Computed values

Within LDA, rock-salt CaSe (biaxially strained by +2.4% in the (001) plane) is found to have a ΔE vs. the undeformed cell of 11.67 meV per atom and an average in-plane stress (σ_xx + σ_yy)/2 (tensile > 0) of 2.971 GPa.